DFT results

## tin zinc selenide (SnZnSe2) (space group R3m)
SevenNet-l3i5+D3(BJ) (machine-learned potential) results
unit-cell volume (hexagonal axes): 321.6 Å³
number of atoms in the cell: 12

## CaAgSi2 (space group Cmcm)
r²SCAN results
volume of the conventional unit cell: 314.1 Å³
number of atoms in the cell: 16

## Ca2HfRuO6 (space group C2/m)
SevenNet-0 (machine-learned potential) results
unit cell volume (Z = 2): 249.7 Å³
volume per atom: 12.48 Å³

## barium ruthenium phosphide (BaRu2P2) (space group I4/mmm)
PBEsol results
volume of the conventional unit cell: 192.5 Å³
number of atoms in the cell: 10
volume per atom: 19.25 Å³

## Sr2GeO3 (space group P1)
r²SCAN results
volume of the conventional unit cell (24 atoms): 416.9 Å³

## HfNbSi2 (space group P21/m)
r²SCAN results
unit-cell volume (8 atoms): 128.6 Å³

## CsCl-type TiIr
r2SCAN+rVV10 results
volume of the unit cell: 29.70 Å³
number of atoms in the cell: 2

## Ti-Co-Al compound TiCoAl2 (space group P3m1)
SevenNet-l3i5 (machine-learned potential) results
remark: doubtful: it relaxed to a cell whose proportions differ from the given one's by over 8%
unit cell volume: 59.64 Å³
number of formula units Z: 1